Computed values

Crystal & Symmetry & Theory & Result & experiment \\
\hline
TlBiHgF$_6$ & P$\bar{3}$1c, #163 & r²SCAN & distance to the convex hull 94 meV/atom; cohesive energy (E$_{coh}$) 3.17 eV atom⁻¹; crystal density 6.60 g/cc; formation enthalpy with spin-orbit coupling -1.950 eV atom⁻¹ & - \\
RbCuHgF6 & Imma & r²SCAN & distance to the convex hull 0.0 meV/atom; cohesive energy (E$_{coh}$) 3.17 eV atom⁻¹; crystal density 5.55 g/cc; formation enthalpy with spin-orbit coupling -2.008 eV atom⁻¹ & - \\
CuMgF4 & I4/mcm & r²SCAN+U & distance to the convex hull 76 meV/atom; crystal density 4.37 g/cc & - \\
C$_{10}$H$_{13}$BrN$_2$O$_4$ & P2$_1$, #4 & r²SCAN+rVV10 & distance to the convex hull 299 meV/atom; cohesive energy (E$_{coh}$) 4.61 eV atom⁻¹; crystal density 1.69 g/cc & - \\
SrCmVO$_4$ & Aem2, #39 & r²SCAN+U & distance to the convex hull 0.0 meV/atom; crystal density 8.05 g/cc; M$_{tot}$ 5 μB per formula unit; formation enthalpy with spin-orbit coupling -3.115 eV atom⁻¹ & - \\
Al2GeTe4 & I-4 & r²SCAN+rVV10 & distance to the convex hull 98 meV/atom; cohesive energy (E$_{coh}$) 3.38 eV atom⁻¹; crystal density 4.55 g/cc; formation enthalpy with spin-orbit coupling -0.289 eV atom⁻¹ & - \\
MgGa$_4$S$_7$ & Pmn2$_1$, #31 & r²SCAN & distance to the convex hull 79 meV/atom; cohesive energy (E$_{coh}$) 3.70 eV atom⁻¹; crystal density 3.07 g/cc & - \\
C$_7$H$_{13}$N$_3$O$_3$ & P2$_1$, #4 & r²SCAN+rVV10 & distance to the convex hull 120 meV/atom; cohesive energy (E$_{coh}$) 4.52 eV atom⁻¹; crystal density 1.43 g/cc & - \\
MnGa2I6Cl2 & C2/m & r²SCAN+U+rVV10 & distance to the convex hull 25 meV/atom; crystal density 4.27 g/cc; formation enthalpy with spin-orbit coupling -0.805 eV atom⁻¹ & - \\
Ba$_4$PbAt$_4$ & C2/m, #12 & r²SCAN+rVV10 & distance to the convex hull 12 meV/atom; crystal density 5.83 g/cc; formation enthalpy with spin-orbit coupling -1.378 eV atom⁻¹ & - \\
Ba4CaCu2V4F28 & C2 & r²SCAN+U & distance to the convex hull 23 meV/atom; crystal density 4.39 g/cc & - \\
NaCaPO4 & Cmcm & r²SCAN & distance to the convex hull 11 meV/atom; cohesive energy (E$_{coh}$) 5.42 eV atom⁻¹; crystal density 2.99 g/cc & NaCaPO4 (buchwaldite): density 3.21 g/cm³ \\
LiSn$_2$IBr$_4$ & C2/m, #12 & r²SCAN+rVV10 & distance to the convex hull 28 meV/atom; cohesive energy (E$_{coh}$) 2.97 eV atom⁻¹; crystal density 4.91 g/cc; formation enthalpy with spin-orbit coupling -0.965 eV atom⁻¹ & - \\
C$_9$H$_7$BN$_{10}$ & P$\bar{1}$, #2 & r²SCAN+rVV10 & distance to the convex hull 383 meV/atom; cohesive energy (E$_{coh}$) 5.06 eV atom⁻¹; crystal density 1.56 g/cc & - \\
V$_2$RhIrGe$_2$ & Pm, #6 & r²SCAN & distance to the convex hull 20 meV/atom; cohesive energy (E$_{coh}$) 5.47 eV atom⁻¹; crystal density 9.34 g/cc; formation enthalpy with spin-orbit coupling -0.521 eV atom⁻¹ & - \\
AgMoTeO6 & P-31c & r²SCAN & distance to the convex hull 118 meV/atom; cohesive energy (E$_{coh}$) 4.34 eV atom⁻¹; crystal density 5.87 g/cc; formation enthalpy with spin-orbit coupling -1.241 eV atom⁻¹ & - \\